Crystal, Space group, Case, Functional, Remark, Result
rhombohedral Sr7Zr(BO3)6, #148, -, r²SCAN, -, density 4.11 g/cm3; decomposition energy (negative if stable) -1 meV/atom; cohesive energy 6.45 eV per atom
tetragonal CrAl3, #139, -, PBEsol, not the ground state, density of states within about 0.2 eV of the Fermi energy 0.481 states/eV per atom; spin polarization near the Fermi level 17.66 %; largest on-site spin moment 2.088 Bohr magnetons; magnetocrystalline anisotropy energy (positive for an easy axis) 0.008 meV/atom; E_MCA/V (easy axis positive) 0.089 MJ/m³; orbital magnetic moment of the most magnetic element -0.006 Bohr magnetons
Gd2CuGa3, P3m1, -, r²SCAN, -, ρλ product along the least favorable axis 139 ×10⁻¹⁶ Ω m²
YGe3(001) (Cmcm) on CaMg2Sb2(0001) (P-3m1), -, -, r2SCAN+rVV10, -, shortest nearest-neighbor distance across the interface 2.59 Å; interfacial dipole 0.433 eV
cubic Sc3Ti13C8, #221, dilute solid solution of oxygen, r²SCAN, -, C-site substitutional solution enthalpy of O -6.85 eV; E_sol(O_C) at the solubility limit -0.31 eV; relaxation volume of O on the C site -4.7 Å^3
tetragonal Rh2PdGa, #139, -, PBEsol, -, atomic volume 13.8 Å³ per atom
monoclinic calcium metasilicate, #15, -, HSE06, -, calculated bandgap 6.59 eV
monoclinic Sr3Se8, #14, -, HSE06, -, calculated bandgap 1.57 eV
Zn3GaRhO6, R3m, at 600 K, r²SCAN, -, "κL,a 17 W/mK; phonon thermal conductivity along b 17 W/mK; lattice thermal conductivity along [001] 5.8 W/mK"
monoclinic LiPuBr3, #11, -, r2SCAN+rVV10, -, Pu local moment 5.29 Bohr magnetons
tetragonal NbIrAgAl, #131, -, OFR2, -, density of states within about 0.2 eV of the Fermi energy 0.544 states/eV per atom
orthorhombic CaAgSb, #62, hole transport, r2SCAN with spin–orbit coupling, "The undoped crystal's own electrons and holes change the coefficient by 10 μV/K or more up to 10¹⁸ per cm³ at 300 K, up to 10¹⁹ at 600 K and up to 10¹⁹ at 900 K, and the second set's often at heavier doping and lower temperature too. Those values hang on the gap, and on giving electrons and holes the same relaxation time. r2SCAN usually makes a gap too narrow. HSE06 gives these bands a gap of 0.33 eV", "S (300 K, doping 1e+18 cm⁻³) 164 uV/K; S (300 K, doping 1e+19 cm⁻³) 114 uV/K; S (300 K, doping 1e+20 cm⁻³) 35 uV/K"
hexagonal NdZn5, #191, -, r²SCAN, -, SC gap with 4f magnetism ignored 0.13 meV; pairing gap spread in the absence of 4f magnetic moments 75 %; superconducting penetration depth λL (4f moments omitted) 53 nm; coherence length in the absence of 4f local moments 690 nm; phonon-enhanced Sommerfeld coefficient 6.8 mJ/(K² mol of formula units); electronic density of states N(EF) for both spin directions 0.32 per eV per atom
monoclinic Li4MnTaO6, #5, -, HSE06, -, calculated min. direct gap 2.80 eV; calculated band gap including spin-orbit coupling 2.63 eV
Mg2AuGaSe4, I-42m, -, HSE06, -, calculated Eg^dir 1.843 eV
monoclinic CuMg2InSe4 (110) surface, #8, "Cu-terminated, with Se beneath, from the bulk band edges", r2SCAN+rVV10, -, conduction band minimum below the vacuum level 4.72 eV
Fm-3m Ni(100) on R32 Ni3S2(10-11), -, -, r2SCAN+rVV10, -, work per unit area to separate the interface into two free surfaces 2.86 J/m^2; shortest nearest-neighbor distance across the interface 2.16 Å; ΔΦ (Ni relative to Ni3S2) 0.264 eV
ScGeMoO6, P42nm, at 300 K, r2SCAN+U, -, median mean free path Λ of thermal energy carriers 43 nm; median heat-carrier speed 4.1 km/s; κ-weighted median phonon relaxation time 7.5 ps
GaAl2N2P, P1, "neutral Al vacancy (site 2 of 4), 24-atom cell", HISS, -, calculated widest DOS gap near the Fermi level EF 0.218 eV; calculated HOMO-LUMO energy gap ΔEHL 0.000 eV
C2Cl4N3Sb, Cmcm, -, rVV10, doubtful, directionally averaged hole effective mass (harmonic mean) 2.279 mₑ
tetragonal SrNb5O8, #83, -, r2SCAN+SOC, -, density of states within about 0.4 eV of the Fermi energy 0.166 states/eV per atom
B-site ordered inverse spinel nickel ferrite, #91, temperature: 300, r2SCAN+U, -, relative weight of four-phonon processes in the scattering of heat-conducting phonons at 300 K (r2SCAN+U Boltzmann transport) 3.0 %; MFP above which phonons contribute half of κL at 300 K from the Boltzmann transport equation with r²SCAN+U 230.1 nm
orthorhombic ScRh2Ge, #63, -, r²SCAN, -, 3d-projected local density of states at the Fermi level per eV per scandium atom 0.37; 4d-projected local density of states at the Fermi level per eV per rhodium atom 0.45; 4s-projected local density of states at the Fermi level per eV per germanium atom 0.034; 4p-projected local density of states at the Fermi level per eV per germanium atom 0.25
tetragonal zinc chloride, #137, -, r2SCAN+rVV10, -, energy separation between the two highest valence bands 0.00 eV
orthorhombic AlB2N3, #44, -, WC, -, calculated bandgap 3.03 eV
hexagonal YAgSn, #186, -, PBEsol with spin–orbit coupling, -, electron-phonon coupling parameter λep 0.09; relative contribution of the three lowest phonon branches to λ 20 %; superconducting Tc 0.00 K; superconducting critical temperature Tc (anisotropic calculation) 0.00 K; phonon-enhanced Sommerfeld coefficient 1.1 mJ/(K² mol of formula units); electronic density of states N(EF) for both spin directions 0.15 per eV per atom
monoclinic Nd3Mn5O14, #8, temperature: 300, "Boltzmann equation in PET-OMat, on a structure that the potential relaxed and DFT didn't", -, "average lattice thermal conductivity at 300 K from the Boltzmann transport equation with a machine-learned potential 1.84 W/mK; BTE-calculated κ_latt in the direction of easiest heat flow at 300 K (ML interatomic potential) 2.53 W/mK; MLIP-BTE phonon thermal conductivity at 300 K, minimised over all directions 1.41 W/mK; κph anisotropy ratio (max/min, 300 K, MLFF + BTE) 1.79; mean lattice contribution to the thermal conductivity at 300 K with all elements monoisotopic (Boltzmann equation, machine-learnt potential) 1.85 W/mK; average fractional linewidth Γ/ω at T = 300 K from the phonon BTE with an ML potential 5.22 %"
rhombohedral CdMn2SnO6, #146, -, r2SCAN+U, -, energy above hull (E_hull) 50 meV/atom; density 6.30 g/cm3; formation energy per atom including spin-orbit coupling -1.833 eV per atom
H2CdF4, C2/m, -, PBEsol, -, smallest first-neighbour distance of cadmium 2.335 Å; maximum first-shell bond length around cadmium 2.337 Å
Mg2Se3O8, C2/c, at 300 K, r²SCAN, -, 100 × F_cubic/F_harmonic at classical thermal displacements 14; percentage contribution of four-phonon processes to the scattering of heat-carrying phonons 19; percentage contribution of tunneling to thermal conductivity 29
cubic NbCoRhZn, #216, -, r²SCAN, -, number of 4d electrons per niobium atom in filled states 4.4; centre of gravity of the occupied Nb 4d states with respect to the Fermi energy -3.04 eV; number of 3d electrons per cobalt atom in filled states 7.8; centre of gravity of the occupied Co 3d states with respect to the Fermi energy -2.38 eV; number of 4d electrons per rhodium atom in filled states 8.4; centre of gravity of the occupied Rh 4d states with respect to the Fermi energy -3.27 eV
tetragonal ZrHfO4, #88, -, PBEsol, doubtful: a label or description may not fit the structure that was computed, lowest photon energy hν with α ≥ 10 μm⁻¹ 4.563 eV; reflectance at 589 nm 17.17 %; real refractive index (589 nm) 2.415; imaginary refractive index (589 nm) 0.000; real refractive index (193 nm) 2.821; imaginary refractive index (193 nm) 1.097